Formula & Symmetry & System & Functional & Remark & Result & experimental value \\
\hline
CsCl-type InSe & - & - & GW (G0W0 from PBEsol) & - & calculated band gap 0.0 eV & InSe (phase not stated): band gap 1.25 eV \\
R-3m CuRhO2(01-12) on Cc Cu2SiS3(010) & - & - & r²SCAN+rVV10 & - & work of separation (WoS) 1.29 J/m2; minimum interfacial distance 2.04 Å; interface dipole -0.28 eV & - \\
Cs2NaSmCl6 & Fm-3m & - & r²SCAN+rVV10 & 4f levels left out & distance to the convex hull 0.0 meV atom⁻¹; density 3.49 g cm⁻³ & - \\
Ba2TbNbO6 & I4/m & electrons & HSE06 & - & S at carrier concentration 1e+18 cm⁻³ and T = 300 K -651 μV K⁻¹; S at carrier concentration 1e+19 cm⁻³ and T = 300 K -453 μV K⁻¹; S at carrier concentration 1e+20 cm⁻³ and T = 300 K -256 μV K⁻¹; S at carrier concentration 1e+21 cm⁻³ and T = 300 K -85 μV K⁻¹ & - \\
orthorhombic Ba3O7Sr4 & Immm & missing Sr atom, atomic position 4i: 0, 0, 0.43 & r²SCAN with HSE06 band edges & further charges may be stable & (−1/−2) thermodynamic transition level above the valence band edge 0.67 eV; (−1/−2) thermodynamic transition level below the conduction band edge 3.19 eV & - \\
trigonal CuIn2Ni3Zr2 & P3m1 & - & r2SCAN & - & plasma energy ħω_p 3.49 eV; rms Fermi velocity ⟨v_F²⟩^(1/2) 3.91 ×10⁵ m/s; product of electrical resistivity ρ and carrier mean free path λ 16.9 ×10⁻¹⁶ Ω m²; min. plasma freq. 2.46 eV; maximum Drude plasma frequency 3.91 eV; resistivity–mean free path product along the best axis 14.0 ×10⁻¹⁶ Ω m² & - \\
monoclinic HfO2 & P2_1/c & O-site N next to Hf-site Nb & HSE06 & the host may rearrange around N_O–Nb_Hf(+4); the host may rearrange around N_O(+3) & complex binding energy (N_O⁺³ + Nb_Hf⁺¹ → (N_O–Nb_Hf)⁺⁴, > 0 is attractive) -0.38 eV & - \\
zinc blende BP & - & +4.5% shear deformation between [001] and [110] & RS-DDH & - & calculated band gap 1.6 eV & unstrained BP (F-43m): band gap 2.0 eV (298 K) \\
trigonal CsO8RhS2 & P-3 & - & r2SCAN & - & O 2p electron count per atom (filled states) 4.9; centroid of the occupied O 2p PDOS (E_VBM = 0) -4.11 eV & - \\
monoclinic Au2La3O & C2/c & - & r2SCAN & - & La 5d electron count per atom (filled states) 2.0; centre of gravity of the occupied La 5d states with respect to the Fermi energy -2.52 eV; La 4f electron count per atom (filled states) 0.2; centre of gravity of the occupied La 4f states with respect to the Fermi energy -2.92 eV; Au 5d electron count per atom (filled states) 9.5; centre of gravity of the occupied Au 5d states with respect to the Fermi energy -4.89 eV & - \\
rhombohedral O6RuSr4 & R-3c & - & r2SCAN & - & ab-plane hole mass 3.8 m0; effective mass of holes in the c direction 1.6 m0 & - \\
tetragonal BiCaSn2 & P4/mmm & - & r²SCAN+rVV10 & - & calcium 3d density of states at the Fermi energy per eV per calcium atom 0.35; tin 5s density of states at the Fermi energy per eV per tin atom 0.075; tin 5p density of states at the Fermi energy per eV per tin atom 0.61; bismuth 6s density of states at the Fermi energy per eV per bismuth atom 0.068; bismuth 6p density of states at the Fermi energy per eV per bismuth atom 0.37 & - \\